First-principles data

Calculations on alpha-MgH2 in P42/mnm with PET-MAD-S 1.6 (machine-learned potential) yield a unit cell volume (6 atoms) of 59.97 Å³.
Calculations on Bi₄Se₃ in R3̄m with rVV10 yield a unit cell volume (hexagonal axes) of 1343 Å³ and a number of atoms in the cell of 42.